Calculated properties

formula; space group; method; result
C3H11N6O3PS2; P-1; r2SCAN+rVV10; "elastic tensor component C44 9.4 GPa; elastic tensor component C55 14.8 GPa; elastic tensor component C66 8.9 GPa; elastic tensor component C14 -1.0 GPa; elastic tensor component C15 -8.9 GPa; elastic tensor component C16 2.9 GPa"
Sc4PSe2S; P2/m; r2SCAN; "elastic tensor component C44 74.9 GPa; elastic tensor component C55 73.9 GPa; elastic tensor component C66 59.9 GPa; elastic tensor component C15 -21.8 GPa; elastic tensor component C25 21.8 GPa; elastic tensor component C35 0.0 GPa"
RbLiO; Pnma; r2SCAN; "elastic tensor component C11 72.5 GPa; elastic tensor component C12 4.9 GPa; elastic tensor component C13 29.2 GPa; elastic tensor component C22 116 GPa; elastic tensor component C23 10.7 GPa; elastic tensor component C33 43.8 GPa"
LaMgCrSnO6; Pc; r2SCAN+U; elastic tensor component C46 1.3 GPa
CuTh2(PO4)3; C2/c; r2SCAN; "elastic tensor component C44 40.3 GPa; elastic tensor component C55 26.9 GPa; elastic tensor component C66 35.0 GPa; elastic tensor component C15 17.7 GPa; elastic tensor component C25 -3.0 GPa; elastic tensor component C35 -15.1 GPa"
CaAu2O4; I41/a; r2SCAN; "elastic tensor component C11 172 GPa; elastic tensor component C12 72.5 GPa; elastic tensor component C13 76.8 GPa; elastic tensor component C33 246 GPa; elastic tensor component C44 55.2 GPa; elastic tensor component C66 47.1 GPa"
Sc2Zn16Al; R3m; r2SCAN; "elastic tensor component C11 179 GPa; elastic tensor component C12 60.3 GPa; elastic tensor component C13 53.6 GPa; elastic tensor component C33 191 GPa; elastic tensor component C44 63.3 GPa; elastic tensor component C14 -1.5 GPa"
La6Bi3SbSe2; C2/m; r2SCAN+rVV10; "elastic tensor component C11 102 GPa; elastic tensor component C12 31.5 GPa; elastic tensor component C13 46.1 GPa; elastic tensor component C22 102 GPa; elastic tensor component C23 46.2 GPa; elastic tensor component C33 86.2 GPa"
ThGa; Pnma; r2SCAN; "elastic tensor component C11 133 GPa; elastic tensor component C12 53.9 GPa; elastic tensor component C13 56.4 GPa; elastic tensor component C22 130 GPa; elastic tensor component C23 40.9 GPa; elastic tensor component C33 153 GPa"
Hf2ZnGa3; Cmmm; r2SCAN; "elastic tensor component C44 85.5 GPa; elastic tensor component C55 97.0 GPa; elastic tensor component C66 73.5 GPa"
YMgAg4Al2; R-3m; r2SCAN; "elastic tensor component C11 151 GPa; elastic tensor component C12 63.6 GPa; elastic tensor component C13 65.6 GPa; elastic tensor component C33 87.3 GPa; elastic tensor component C44 30.6 GPa; elastic tensor component C14 -18.0 GPa"
SrSb2; P21/m; r2SCAN+rVV10; elastic tensor component C46 2.2 GPa
Yb(H2SO4)2(HSO4)2; P-1; r2SCAN+rVV10; "elastic tensor component C11 24.4 GPa; elastic tensor component C12 23.7 GPa; elastic tensor component C13 10.4 GPa; elastic tensor component C22 57.1 GPa; elastic tensor component C23 12.5 GPa; elastic tensor component C33 21.8 GPa"
MgAu5Al; P4/mmm; r2SCAN; "elastic tensor component C11 155 GPa; elastic tensor component C12 96.0 GPa; elastic tensor component C13 112 GPa; elastic tensor component C33 154 GPa; elastic tensor component C44 41.3 GPa; elastic tensor component C66 15.7 GPa"
LaRu2Si; Cmcm; r2SCAN; "elastic tensor component C11 204 GPa; elastic tensor component C12 101 GPa; elastic tensor component C13 91.2 GPa; elastic tensor component C22 185 GPa; elastic tensor component C23 122 GPa; elastic tensor component C33 275 GPa"
Ba8CuAu3; R-3m; r2SCAN+rVV10; "elastic tensor component C11 24.4 GPa; elastic tensor component C12 9.8 GPa; elastic tensor component C13 7.6 GPa; elastic tensor component C33 16.8 GPa; elastic tensor component C44 5.2 GPa; elastic tensor component C14 0.9 GPa"
Hf(H2PO4)(PO4)·2H2O; P21; r2SCAN+rVV10 and r2SCAN; "elastic tensor component C11 94.3 GPa; elastic tensor component C12 7.6 GPa; elastic tensor component C13 12.8 GPa; elastic tensor component C22 162 GPa; elastic tensor component C23 7.5 GPa; elastic tensor component C33 30.4 GPa"
KSrScSi2O7; P21/c; r2SCAN; elastic tensor component C46 -5.3 GPa
Ca5As3F; I4/mcm; r2SCAN; "elastic tensor component C11 94.8 GPa; elastic tensor component C12 23.9 GPa; elastic tensor component C13 31.3 GPa; elastic tensor component C33 90.8 GPa; elastic tensor component C44 27.2 GPa; elastic tensor component C66 44.4 GPa"
Pd4Pt2Bi; C2/m; r2SCAN; elastic tensor component C46 8.3 GPa
Mn2(HPO3)F2; Pnma; r2SCAN+U; "elastic tensor component C11 111 GPa; elastic tensor component C12 40.1 GPa; elastic tensor component C13 43.1 GPa; elastic tensor component C22 151 GPa; elastic tensor component C23 44.3 GPa; elastic tensor component C33 80.1 GPa"
GeIr2Se5; P2/m; r2SCAN+rVV10; elastic tensor component C46 -2.1 GPa
RuGe2; C2/m; r2SCAN; elastic tensor component C46 15.7 GPa
ordered ZrTe0.5S1.5; C2/m; r2SCAN+rVV10; elastic tensor component C46 -13.0 GPa
BaSi7P10; P1; r2SCAN; "elastic tensor component C44 45.3 GPa; elastic tensor component C55 31.5 GPa; elastic tensor component C66 46.4 GPa; elastic tensor component C14 -5.0 GPa; elastic tensor component C15 -7.7 GPa; elastic tensor component C16 -4.0 GPa"
ordered Hg0.25Cd0.75Te; P-4m2; r2SCAN+rVV10 and r2SCAN; "elastic tensor component C11 65.1 GPa; elastic tensor component C12 26.1 GPa; elastic tensor component C13 37.7 GPa; elastic tensor component C33 53.1 GPa; elastic tensor component C44 19.4 GPa; elastic tensor component C66 7.8 GPa"
Ag3(AsF6)F6; P-1; r2SCAN; "elastic tensor component C24 5.2 GPa; elastic tensor component C25 -3.5 GPa; elastic tensor component C26 -7.3 GPa; elastic tensor component C34 10.3 GPa; elastic tensor component C35 11.6 GPa; elastic tensor component C36 1.7 GPa"
Ag2ZnAl; Pmm2; r2SCAN; "elastic tensor component C44 63.0 GPa; elastic tensor component C55 44.5 GPa; elastic tensor component C66 44.6 GPa"
C7H6CuMo2N4O7; P-1; r2SCAN+rVV10; "elastic tensor component C24 10.0 GPa; elastic tensor component C25 -0.1 GPa; elastic tensor component C26 6.0 GPa; elastic tensor component C34 -1.2 GPa; elastic tensor component C35 -10.9 GPa; elastic tensor component C36 -4.1 GPa"
Y2FeSn6; Cmmm; r2SCAN; "elastic tensor component C44 39.4 GPa; elastic tensor component C55 50.4 GPa; elastic tensor component C66 44.6 GPa"
La3NiC4; C2/m; r2SCAN; elastic tensor component C46 10.4 GPa
orthorhombic LaTiO3; Pnma; r2SCAN+U; "elastic tensor component C11 191 GPa; elastic tensor component C12 134 GPa; elastic tensor component C13 140 GPa; elastic tensor component C22 240 GPa; elastic tensor component C23 136 GPa; elastic tensor component C33 285 GPa"